PbLa2Br2 (P-3m1) by HSE06 → calculated monolayer energy gap 0.58 eV
YPt2Zn4 (P42/mnm), (301) face by r2SCAN → workfunction 3.90 eV
AgAl2S4 (P-42m), (001) biaxial strain, ε = +0.5% by PET-OMat-S (machine-learned potential) → energy relative to the unstrained structure 0.254 meV/atom, half-trace of the in-plane stress tensor (compression negative) 0.361 GPa
zirconium trisulfide (P21/m) by DD-r²SCANH with spin-orbit coupling → calculated energy gap 2.29 eV; vs experimental value: optical gap 2.2 eV (ZrSe3 type, optical absorption)
K2Zn4Mn2Si4O15 (Imm2) by HSE06 → largest absolute integrated magnetization in any Mn atomic sphere 4.04 μB
AgZn8 (C2/m) by r2SCAN → stiffness coefficient c11 139 GPa, stiffness coefficient c12 66.6 GPa, stiffness coefficient c13 78.7 GPa, stiffness coefficient c22 128 GPa, stiffness coefficient c23 85.3 GPa, stiffness coefficient c33 145 GPa
LaPt2Si2 (I4/mmm) by WC → N(E) within ~0.2 eV of EF 0.603 states/eV per atom
VRh2Pt (Amm2) by r2SCAN → real part ε1 of the complex permittivity for 633 nm light 0.02, imaginary permittivity ε″ at 633 nm 67